{"formula": "orthorhombic MgB12C2", "xc": "DFT (r2SCAN)", "phonon entropy S_ph(50 K) [J/(mol K)]": 2, "phonon entropy S_ph(100 K) [J/(mol K)]": 8, "phonon entropy S_ph(200 K) [J/(mol K)]": 40, "phonon entropy S_ph(298 K) [J/(mol K)]": 88, "phonon entropy S_ph(600 K) [J/(mol K)]": 250, "phonon entropy S_ph(1000 K) [J/(mol K)]": 412}
{"formula": "tin tungsten oxide Sn2WO5", "sg": "P2_1/c, no. 14", "xc": "r²SCAN+rVV10", "phonon entropy S_ph(50 K) [J/(mol K)]": 24.8, "phonon entropy S_ph(100 K) [J/(mol K)]": 66.4, "phonon entropy S_ph(200 K) [J/(mol K)]": 139.2, "phonon entropy S_ph(298 K) [J/(mol K)]": 196.8, "phonon entropy S_ph(600 K) [J/(mol K)]": 318.4, "phonon entropy S_ph(1000 K) [J/(mol K)]": 416.0}
{"formula": "Y3O3Se", "sg": "R-3, no. 148", "xc": "DFT (r2SCAN)", "phonon entropy S_ph(50 K) [J/(mol K)]": 10.5, "phonon entropy S_ph(100 K) [J/(mol K)]": 43.4, "phonon entropy S_ph(200 K) [J/(mol K)]": 112.7, "phonon entropy S_ph(298 K) [J/(mol K)]": 168.0, "phonon entropy S_ph(600 K) [J/(mol K)]": 279.3, "phonon entropy S_ph(1000 K) [J/(mol K)]": 366.1}
{"formula": "La3CuSiSe7", "sg": "P6_3, no. 173", "xc": "r²SCAN+rVV10", "phonon entropy S_ph(50 K) [J/(mol K)]": 58, "phonon entropy S_ph(100 K) [J/(mol K)]": 170, "phonon entropy S_ph(200 K) [J/(mol K)]": 337, "phonon entropy S_ph(298 K) [J/(mol K)]": 446, "phonon entropy S_ph(600 K) [J/(mol K)]": 649, "phonon entropy S_ph(1000 K) [J/(mol K)]": 800}
{"formula": "Ba2Zn2O2TeSe", "sg": "P3m1, no. 156", "xc": "DFT (r2SCAN)", "phonon entropy S_ph(50 K) [J/(mol K)]": 41.6, "phonon entropy S_ph(100 K) [J/(mol K)]": 112.0, "phonon entropy S_ph(200 K) [J/(mol K)]": 216.0, "phonon entropy S_ph(298 K) [J/(mol K)]": 286.4, "phonon entropy S_ph(600 K) [J/(mol K)]": 420.0, "phonon entropy S_ph(1000 K) [J/(mol K)]": 520.0}
{"formula": "hafnium niobium oxide HfNbO4", "sg": "I4_1md, no. 109", "xc": "DFT (r2SCAN)", "phonon entropy S_ph(50 K) [J/(mol K)]": 10.2, "phonon entropy S_ph(100 K) [J/(mol K)]": 33.6, "phonon entropy S_ph(200 K) [J/(mol K)]": 84.6, "phonon entropy S_ph(298 K) [J/(mol K)]": 127.2, "phonon entropy S_ph(600 K) [J/(mol K)]": 219.0, "phonon entropy S_ph(1000 K) [J/(mol K)]": 292.2}
{"formula": "Nb2Ir2InSb", "sg": "I-42d", "xc": "DFT (r2SCAN)", "phonon entropy S_ph(50 K) [J/(mol K)]": 16.8, "phonon entropy S_ph(100 K) [J/(mol K)]": 63.0, "phonon entropy S_ph(200 K) [J/(mol K)]": 144.0, "phonon entropy S_ph(298 K) [J/(mol K)]": 198.6, "phonon entropy S_ph(600 K) [J/(mol K)]": 300.0, "phonon entropy S_ph(1000 K) [J/(mol K)]": 375.6}
{"formula": "ordered SrTe0.25S0.75", "sg": "R-3m, no. 166", "xc": "r²SCAN+rVV10", "phonon entropy S_ph(50 K) [J/(mol K)]": 8.0, "phonon entropy S_ph(100 K) [J/(mol K)]": 26.2, "phonon entropy S_ph(200 K) [J/(mol K)]": 54.4, "phonon entropy S_ph(298 K) [J/(mol K)]": 73.0, "phonon entropy S_ph(600 K) [J/(mol K)]": 107.0, "phonon entropy S_ph(1000 K) [J/(mol K)]": 132.4}
{"formula": "CsSbS2", "sg": "P2_1/c, no. 14", "xc": "r²SCAN+rVV10", "phonon entropy S_ph(50 K) [J/(mol K)]": 38.4, "phonon entropy S_ph(100 K) [J/(mol K)]": 80.0, "phonon entropy S_ph(200 K) [J/(mol K)]": 136.0, "phonon entropy S_ph(298 K) [J/(mol K)]": 172.8, "phonon entropy S_ph(600 K) [J/(mol K)]": 240.4, "phonon entropy S_ph(1000 K) [J/(mol K)]": 291.2}
{"formula": "C6H12N2S2", "sg": "P21/c", "xc": "r²SCAN+rVV10", "phonon entropy S_ph(50 K) [J/(mol K)]": 24, "phonon entropy S_ph(100 K) [J/(mol K)]": 66, "phonon entropy S_ph(200 K) [J/(mol K)]": 136, "phonon entropy S_ph(298 K) [J/(mol K)]": 196, "phonon entropy S_ph(600 K) [J/(mol K)]": 367, "phonon entropy S_ph(1000 K) [J/(mol K)]": 554}
{"formula": "strontium chromium oxide Sr3Cr2O6", "sg": "I4/mmm, no. 139", "xc": "r²SCAN+U", "phonon entropy S_ph(50 K) [J/(mol K)]": 13, "phonon entropy S_ph(100 K) [J/(mol K)]": 60, "phonon entropy S_ph(200 K) [J/(mol K)]": 163, "phonon entropy S_ph(298 K) [J/(mol K)]": 245, "phonon entropy S_ph(600 K) [J/(mol K)]": 418, "phonon entropy S_ph(1000 K) [J/(mol K)]": 553}
{"formula": "CaTi5O11", "sg": "Pnma", "xc": "DFT (r2SCAN)", "phonon entropy S_ph(50 K) [J/(mol K)]": 12, "phonon entropy S_ph(100 K) [J/(mol K)]": 58, "phonon entropy S_ph(200 K) [J/(mol K)]": 182, "phonon entropy S_ph(298 K) [J/(mol K)]": 294, "phonon entropy S_ph(600 K) [J/(mol K)]": 546, "phonon entropy S_ph(1000 K) [J/(mol K)]": 750}
{"formula": "CsNiF3", "sg": "R-3m", "xc": "r²SCAN+U", "phonon entropy S_ph(50 K) [J/(mol K)]": 17.0, "phonon entropy S_ph(100 K) [J/(mol K)]": 48.5, "phonon entropy S_ph(200 K) [J/(mol K)]": 105.5, "phonon entropy S_ph(298 K) [J/(mol K)]": 147.5, "phonon entropy S_ph(600 K) [J/(mol K)]": 229.5, "phonon entropy S_ph(1000 K) [J/(mol K)]": 292.0}
{"formula": "marcasite-type NiAs2", "xc": "DFT (r2SCAN)", "phonon entropy S_ph(50 K) [J/(mol K)]": 5.1, "phonon entropy S_ph(100 K) [J/(mol K)]": 23.4, "phonon entropy S_ph(200 K) [J/(mol K)]": 60.0, "phonon entropy S_ph(298 K) [J/(mol K)]": 86.4, "phonon entropy S_ph(600 K) [J/(mol K)]": 136.2, "phonon entropy S_ph(1000 K) [J/(mol K)]": 174.0}
{"formula": "CuZrF6·4H2O", "sg": "P2_1/c, no. 14", "xc": "r²SCAN+rVV10", "phonon entropy S_ph(50 K) [J/(mol K)]": 38, "phonon entropy S_ph(100 K) [J/(mol K)]": 110, "phonon entropy S_ph(200 K) [J/(mol K)]": 246, "phonon entropy S_ph(298 K) [J/(mol K)]": 354, "phonon entropy S_ph(600 K) [J/(mol K)]": 594, "phonon entropy S_ph(1000 K) [J/(mol K)]": 798}
{"formula": "barium lanthanum iridium oxide Ba3LaIrO6", "sg": "R-3c, no. 167", "xc": "DFT (r2SCAN)", "phonon entropy S_ph(50 K) [J/(mol K)]": 30, "phonon entropy S_ph(100 K) [J/(mol K)]": 96, "phonon entropy S_ph(200 K) [J/(mol K)]": 212, "phonon entropy S_ph(298 K) [J/(mol K)]": 301, "phonon entropy S_ph(600 K) [J/(mol K)]": 478, "phonon entropy S_ph(1000 K) [J/(mol K)]": 615}